PET-OMAD-S (machine-learned potential) run on Cd3Zn3S2Se4 in Pm finished: unit cell volume = 288.1 Å³, number of atoms in the cell = 12
GFN1-xTB (tight binding) run on In4PAs3 in Pmm2 finished: unit-cell volume = 221.3 Å³, number of formula units Z = 1
DFT-LDA run on Cr₄ZrN₅ in I4/mmm finished: conventional cell volume (Z = 2) = 179.7 Å³, volume per atom = 8.984 Å³
r2SCAN meta-GGA run on Ba4La6Si6O25 in Pm finished: volume of the unit cell (Z = 1) = 633.4 Å³
r2SCAN+rVV10 run on Y₂AsO₄N₃ in P-1 finished: conventional cell volume (20 atoms) = 284.2 Å³
optB88-vdW run on ZnHoCsTe₃ in Cmcm finished: unit cell volume (Z = 4) = 857.5 Å³
r2SCAN meta-GGA run on Zn₂ScLa in P4/mmm finished: volume of the unit cell (Z = 1) = 88.60 Å³, volume per atom = 22.15 Å³
DFT-LDA run on 1T-manganese ditelluride finished: volume of the unit cell (3 atoms) = 67.03 Å³
r2SCAN+rVV10 run on MnScKCl₆ in P312 finished: unit cell volume (Z = 1) = 245.0 Å³, volume per atom = 27.22 Å³
rev-vdW-DF2 run on ordered Si₁.₅Ge₀.₅C in Imm2 finished: volume of the conventional unit cell (12 atoms) = 158.9 Å³
r2SCAN meta-GGA run on TaAl₂LiN₄ in Pmn2₁ finished: unit cell volume = 183.2 Å³, number of atoms in the cell = 16, volume per atom = 11.45 Å³
r2SCAN meta-GGA run on Sc2CoNi2Si in Amm2 finished: unit-cell volume (24 atoms) = 326.9 Å³
r2SCAN+rVV10 run on BiCuBaAs in I4/mmm finished: unit-cell volume (Z = 4) = 435.5 Å³
r2SCAN+rVV10 run on CsLaCdS3 in Cmcm finished: unit cell volume = 732.0 Å³, number of atoms in the cell = 24
MACE-MPA-0 (machine-learned potential) run on ScIn₂BN₄ in Cm finished: conventional cell volume (Z = 2) = 205.0 Å³
r2SCAN meta-GGA run on perovskite samarium scandium oxide finished: unit cell volume (Z = 4) = 253.6 Å³